* Y12Co6Pb (Im-3): r²SCAN ω_p 0.93 eV, r.m.s. Fermi speed 1.28 ×10⁵ m/s, ρ_0λ product 81.3 ×10⁻¹⁶ Ω m², degree of spin polarization of the current 35 %
* Th2PtP2 (P63/mmc): r²SCAN ω_p 2.18 eV, r.m.s. Fermi speed 4.47 ×10⁵ m/s, ρ_0λ product 49.2 ×10⁻¹⁶ Ω m², smallest principal plasma frequency 1.87 eV, maximum Drude plasma frequency 2.31 eV, ρ × λ (best axis) 44.0 ×10⁻¹⁶ Ω m²
* CaAl2Sn2 (P-3m1): r²SCAN ω_p 2.00 eV, r.m.s. Fermi speed 5.26 ×10⁵ m/s, ρ_0λ product 67.5 ×10⁻¹⁶ Ω m², smallest principal plasma frequency 1.49 eV, maximum Drude plasma frequency 2.22 eV, ρ × λ (best axis) 57.3 ×10⁻¹⁶ Ω m²
* Sr2Cu5Al5 (Pmmm): r²SCAN ω_p 5.06 eV, r.m.s. Fermi speed 6.54 ×10⁵ m/s, ρ_0λ product 13.6 ×10⁻¹⁶ Ω m², smallest principal plasma frequency 4.57 eV, maximum Drude plasma frequency 5.73 eV, ρ × λ (best axis) 11.3 ×10⁻¹⁶ Ω m²
* Dy3Mn3Ga2Si (P-62m): r²SCAN ω_p 1.67 eV, r.m.s. Fermi speed 2.02 ×10⁵ m/s, ρ_0λ product 43.0 ×10⁻¹⁶ Ω m², smallest principal plasma frequency 0.83 eV, maximum Drude plasma frequency 2.64 eV, ρ × λ (best axis) 18.9 ×10⁻¹⁶ Ω m²
* NbVSn (I4mm): r²SCAN ω_p 3.23 eV, r.m.s. Fermi speed 4.06 ×10⁵ m/s, ρ_0λ product 20.4 ×10⁻¹⁶ Ω m², smallest principal plasma frequency 3.21 eV, maximum Drude plasma frequency 3.27 eV, ρ × λ (best axis) 20.0 ×10⁻¹⁶ Ω m²
* Ca2NiIr3As4 (P-4m2): r²SCAN ω_p 3.83 eV, r.m.s. Fermi speed 4.91 ×10⁵ m/s, ρ_0λ product 17.2 ×10⁻¹⁶ Ω m², smallest principal plasma frequency 2.07 eV, maximum Drude plasma frequency 4.46 eV, ρ × λ (best axis) 12.8 ×10⁻¹⁶ Ω m²
* La5Cu4AuAl15 (I4mm): r²SCAN ω_p 4.03 eV, r.m.s. Fermi speed 6.80 ×10⁵ m/s, ρ_0λ product 22.4 ×10⁻¹⁶ Ω m², smallest principal plasma frequency 3.41 eV, maximum Drude plasma frequency 4.30 eV, ρ × λ (best axis) 19.8 ×10⁻¹⁶ Ω m²
* Y6SiS4 (Cmcm): r²SCAN ω_p 2.41 eV, r.m.s. Fermi speed 3.01 ×10⁵ m/s, ρ_0λ product 28.1 ×10⁻¹⁶ Ω m², smallest principal plasma frequency 2.30 eV, maximum Drude plasma frequency 2.55 eV, ρ × λ (best axis) 27.4 ×10⁻¹⁶ Ω m²
* Zn7Ga12Al (R-3): r²SCAN ω_p 6.04 eV, r.m.s. Fermi speed 8.44 ×10⁵ m/s, ρ_0λ product 12.2 ×10⁻¹⁶ Ω m², smallest principal plasma frequency 5.92 eV, maximum Drude plasma frequency 6.11 eV, ρ × λ (best axis) 11.9 ×10⁻¹⁶ Ω m²
* Y3GeC (Cmcm): r²SCAN ω_p 2.71 eV, r.m.s. Fermi speed 4.13 ×10⁵ m/s, ρ_0λ product 32.4 ×10⁻¹⁶ Ω m², smallest principal plasma frequency 1.06 eV, maximum Drude plasma frequency 4.24 eV, ρ × λ (best axis) 14.7 ×10⁻¹⁶ Ω m²
* MgNi4Sn6 (I-42m): r²SCAN ω_p 3.90 eV, r.m.s. Fermi speed 5.17 ×10⁵ m/s, ρ_0λ product 18.4 ×10⁻¹⁶ Ω m², smallest principal plasma frequency 3.31 eV, maximum Drude plasma frequency 4.16 eV, ρ × λ (best axis) 16.5 ×10⁻¹⁶ Ω m²
* Sr2Ni4ZnGe3 (P-4m2): r²SCAN ω_p 4.23 eV, r.m.s. Fermi speed 4.33 ×10⁵ m/s, ρ_0λ product 12.8 ×10⁻¹⁶ Ω m², smallest principal plasma frequency 3.32 eV, maximum Drude plasma frequency 4.62 eV, ρ × λ (best axis) 10.4 ×10⁻¹⁶ Ω m²
* Y6Ag5Zn (Cmmm): r²SCAN ω_p 3.83 eV, r.m.s. Fermi speed 4.85 ×10⁵ m/s, ρ_0λ product 17.2 ×10⁻¹⁶ Ω m², smallest principal plasma frequency 3.74 eV, maximum Drude plasma frequency 3.91 eV, ρ × λ (best axis) 16.6 ×10⁻¹⁶ Ω m²
* ordered CoAs0.5P0.5 (P21/m): r²SCAN ω_p 3.65 eV, r.m.s. Fermi speed 4.54 ×10⁵ m/s, ρ_0λ product 17.6 ×10⁻¹⁶ Ω m², smallest principal plasma frequency 3.14 eV, maximum Drude plasma frequency 4.33 eV, ρ × λ (best axis) 12.7 ×10⁻¹⁶ Ω m²
* Au5CdAl2 (Immm): r²SCAN ω_p 6.78 eV, r.m.s. Fermi speed 10.5 ×10⁵ m/s, ρ_0λ product 11.8 ×10⁻¹⁶ Ω m², smallest principal plasma frequency 6.34 eV, maximum Drude plasma frequency 7.06 eV, ρ × λ (best axis) 10.5 ×10⁻¹⁶ Ω m²
* LaPt2Zn3 (C2/m): r²SCAN ω_p 4.15 eV, r.m.s. Fermi speed 5.61 ×10⁵ m/s, ρ_0λ product 17.0 ×10⁻¹⁶ Ω m², smallest principal plasma frequency 3.04 eV, maximum Drude plasma frequency 5.20 eV, ρ × λ (best axis) 11.0 ×10⁻¹⁶ Ω m²
* NiCrTe3 (R-3): r²SCAN ω_p 2.53 eV, r.m.s. Fermi speed 4.15 ×10⁵ m/s, ρ_0λ product 34.4 ×10⁻¹⁶ Ω m², smallest principal plasma frequency 2.40 eV, maximum Drude plasma frequency 2.77 eV, ρ × λ (best axis) 31.3 ×10⁻¹⁶ Ω m²
* Cs3PaPu2Se6 (C2/m): r²SCAN+rVV10 ω_p 0.42 eV, r.m.s. Fermi speed 0.47 ×10⁵ m/s, ρ_0λ product 152 ×10⁻¹⁶ Ω m², smallest principal plasma frequency 0.26 eV, maximum Drude plasma frequency 0.51 eV, ρ × λ (best axis) 106 ×10⁻¹⁶ Ω m²
* Ba2CaYTe4 (P2/m): r²SCAN+rVV10 ω_p 2.95 eV, r.m.s. Fermi speed 6.45 ×10⁵ m/s, ρ_0λ product 36.7 ×10⁻¹⁶ Ω m², smallest principal plasma frequency 2.80 eV, maximum Drude plasma frequency 3.08 eV, ρ × λ (best axis) 34.3 ×10⁻¹⁶ Ω m²
* TaNbNi (Fddd): r²SCAN ω_p 2.81 eV, r.m.s. Fermi speed 2.00 ×10⁵ m/s, ρ_0λ product 13.9 ×10⁻¹⁶ Ω m², smallest principal plasma frequency 2.50 eV, maximum Drude plasma frequency 2.97 eV, ρ × λ (best axis) 12.1 ×10⁻¹⁶ Ω m²
* BaAg10In2 (Fmmm): r²SCAN ω_p 4.69 eV, r.m.s. Fermi speed 7.75 ×10⁵ m/s, ρ_0λ product 18.4 ×10⁻¹⁶ Ω m², smallest principal plasma frequency 4.13 eV, maximum Drude plasma frequency 5.08 eV, ρ × λ (best axis) 16.3 ×10⁻¹⁶ Ω m²
* Ba3Pd9SbP2 (P-3m1): r²SCAN ω_p 1.64 eV, r.m.s. Fermi speed 1.98 ×10⁵ m/s, ρ_0λ product 40.9 ×10⁻¹⁶ Ω m², smallest principal plasma frequency 1.33 eV, maximum Drude plasma frequency 1.77 eV, ρ × λ (best axis) 36.9 ×10⁻¹⁶ Ω m²
* BaRhBi (C2/m): r²SCAN+rVV10 ω_p 2.35 eV, r.m.s. Fermi speed 4.02 ×10⁵ m/s, ρ_0λ product 38.1 ×10⁻¹⁶ Ω m², smallest principal plasma frequency 1.97 eV, maximum Drude plasma frequency 2.59 eV, ρ × λ (best axis) 32.4 ×10⁻¹⁶ Ω m²
* TaNb2Te2Se4 (P3m1): r²SCAN+rVV10 ω_p 1.50 eV, r.m.s. Fermi speed 2.29 ×10⁵ m/s, ρ_0λ product 55.4 ×10⁻¹⁶ Ω m², smallest principal plasma frequency 0.14 eV, maximum Drude plasma frequency 1.83 eV, ρ × λ (best axis) 37.1 ×10⁻¹⁶ Ω m²
* Pt4Cu3Ga (I4/mmm): r²SCAN ω_p 5.45 eV, r.m.s. Fermi speed 6.54 ×10⁵ m/s, ρ_0λ product 11.6 ×10⁻¹⁶ Ω m², smallest principal plasma frequency 5.34 eV, maximum Drude plasma frequency 5.67 eV, ρ × λ (best axis) 11.3 ×10⁻¹⁶ Ω m²
* MgIr2In4 (R-3m): r²SCAN ω_p 4.82 eV, r.m.s. Fermi speed 6.79 ×10⁵ m/s, ρ_0λ product 15.4 ×10⁻¹⁶ Ω m², smallest principal plasma frequency 3.82 eV, maximum Drude plasma frequency 5.25 eV, ρ × λ (best axis) 13.8 ×10⁻¹⁶ Ω m²
* Ce7Ni3 (P63mc): r²SCAN ω_p 1.07 eV, r.m.s. Fermi speed 0.75 ×10⁵ m/s, ρ_0λ product 35.6 ×10⁻¹⁶ Ω m², smallest principal plasma frequency 1.00 eV, maximum Drude plasma frequency 1.18 eV, ρ × λ (best axis) 31.0 ×10⁻¹⁶ Ω m²
* EuOBr (europium(III) oxybromide) (P4/nmm): r²SCAN+rVV10 ω_p 0.40 eV, r.m.s. Fermi speed 0.77 ×10⁵ m/s, ρ_0λ product 261 ×10⁻¹⁶ Ω m², smallest principal plasma frequency 0.14 eV, maximum Drude plasma frequency 0.49 eV, ρ × λ (best axis) 181 ×10⁻¹⁶ Ω m²
* MgZrMo (P4/nmm): r²SCAN ω_p 4.56 eV, r.m.s. Fermi speed 4.54 ×10⁵ m/s, ρ_0λ product 11.8 ×10⁻¹⁶ Ω m², smallest principal plasma frequency 2.70 eV, maximum Drude plasma frequency 5.25 eV, ρ × λ (best axis) 8.77 ×10⁻¹⁶ Ω m²
* V4NiPt5 (P4/mmm): r²SCAN ω_p 4.01 eV, r.m.s. Fermi speed 3.45 ×10⁵ m/s, ρ_0λ product 11.6 ×10⁻¹⁶ Ω m², smallest principal plasma frequency 2.84 eV, maximum Drude plasma frequency 4.48 eV, ρ × λ (best axis) 9.33 ×10⁻¹⁶ Ω m²
* Mg4Co2In5 (P2/m): r²SCAN ω_p 3.75 eV, r.m.s. Fermi speed 5.02 ×10⁵ m/s, ρ_0λ product 19.4 ×10⁻¹⁶ Ω m², smallest principal plasma frequency 2.82 eV, maximum Drude plasma frequency 4.45 eV, ρ × λ (best axis) 14.4 ×10⁻¹⁶ Ω m²